Calculations on Bi<sub>3</sub>Sr<sub>6</sub>O (space group Cmc2<sub>1</sub>) with r2SCAN+rVV10 yield a shear modulus of elasticity of 11.0 GPa, a Young's modulus of 29.0 GPa, a Poisson's ratio ν of 0.32, a density of 4.96 g cm⁻³, a B of 27.3 GPa and a universal anisotropic index of 0.24.

Calculations on In<sub>2</sub>SrBa<sub>2</sub>As<sub>4</sub> (space group C2/m) with r2SCAN+rVV10 yield a shear modulus of elasticity of 23.0 GPa, a Young's modulus of 58.4 GPa, a Poisson's ratio ν of 0.27, a density of 5.51 g cm⁻³, a B of 41.7 GPa and a universal anisotropic index of 0.46.

With r2SCAN meta-GGA, we obtain for Hf<sub>4</sub>CNS<sub>2</sub> (space group P-3m1) a shear modulus of elasticity of 112 GPa, a Young's modulus of 279 GPa, a Poisson's ratio ν of 0.25, a density of 11.4 g cm⁻³, a B of 185 GPa and a universal anisotropic index of 0.18.

With r2SCAN+U, we obtain for Mn<sub>3</sub>ZnCaSi<sub>5</sub>O<sub>15</sub> (space group P-1) a shear modulus of elasticity of 53.2 GPa, a Young's modulus of 137 GPa, a Poisson's ratio ν of 0.29, a density of 3.70 g cm⁻³, a B of 109 GPa and a universal anisotropic index of 0.30.

With r2SCAN+U, we obtain for MnCuO<sub>3</sub> (space group P-1) a shear modulus of elasticity of 78.6 GPa, a Young's modulus of 205 GPa, a Poisson's ratio ν of 0.31, a density of 5.71 g cm⁻³, a B of 166 GPa and a universal anisotropic index of 0.88.

With r2SCAN+rVV10, we obtain for Ag<sub>2</sub>SbTe<sub>2</sub> (space group P-1) a shear modulus of elasticity of 13.1 GPa, a Young's modulus of 34.8 GPa, a Poisson's ratio ν of 0.32, a density of 7.00 g cm⁻³, a B of 30.2 GPa and a universal anisotropic index of 1.7.

Calculations on L21 InTiNi<sub>2</sub> with r2SCAN meta-GGA yield a shear modulus of elasticity of 51.2 GPa, a Young's modulus of 139 GPa, a Poisson's ratio ν of 0.36, a density of 8.33 g cm⁻³, a B of 164 GPa and a universal anisotropic index of 1.1.

With r2SCAN+rVV10, we obtain for NaSi<sub>2</sub>As<sub>3</sub>O<sub>12</sub> (space group R-3) a shear modulus of elasticity of 67 GPa and a Young's modulus of 161 GPa.

With r2SCAN+rVV10, we obtain for BaSe2 (space group C2221) a shear modulus of elasticity of 13 GPa and a Young's modulus of 34 GPa.

Calculations on PtIrMg<sub>4</sub>La<sub>2</sub> (space group Amm2) with r2SCAN meta-GGA yield a shear modulus of elasticity of 28.2 GPa, a Young's modulus of 73.9 GPa, a Poisson's ratio ν of 0.31, a density of 6.82 g cm⁻³, a B of 63.6 GPa and a universal anisotropic index of 1.1.

With r2SCAN meta-GGA, we obtain for Sr5YZn6 (space group Cmmm) a shear modulus of elasticity of 20.6 GPa, a Young's modulus of 51.1 GPa, a Poisson's ratio ν of 0.24, a density of 4.56 g cm⁻³, a B of 32.2 GPa and a universal anisotropic index of 0.14.

Calculations on AgSn2Se3 (space group Immm) with r2SCAN meta-GGA yield a shear modulus of elasticity of 23.3 GPa, a Young's modulus of 62.1 GPa, a Poisson's ratio ν of 0.33, a density of 6.60 g cm⁻³, a B of 60.7 GPa and a universal anisotropic index of 0.50.

With r2SCAN+rVV10, we obtain for HgC<sub>3</sub>NH<sub>4</sub>Cl<sub>2</sub> (space group P-1) a shear modulus of elasticity of 6.3 GPa, a Young's modulus of 16.6 GPa, a Poisson's ratio ν of 0.31, a density of 3.63 g cm⁻³, a B of 13.7 GPa and a universal anisotropic index of 2.8.

With r2SCAN+U, we obtain for Tc<sub>3</sub>HfCu<sub>3</sub>CaO<sub>12</sub> (space group R-3) a shear modulus of elasticity of 100 GPa and a Young's modulus of 261 GPa.

Calculations on kesterite Cu2ZnSiS4 (space group I-4) with r2SCAN meta-GGA yield a shear modulus of elasticity of 39 GPa and a Young's modulus of 101 GPa.

With r2SCAN+rVV10, we obtain for C<sub>10</sub>H<sub>6</sub>Cl<sub>4</sub>O<sub>2</sub>P<sub>2</sub> (space group P2<sub>1</sub>) a shear modulus of elasticity of 5.5 GPa, a Young's modulus of 14.2 GPa, a Poisson's ratio ν of 0.29, a density of 1.83 g cm⁻³, a B of 11.3 GPa and a universal anisotropic index of 0.80.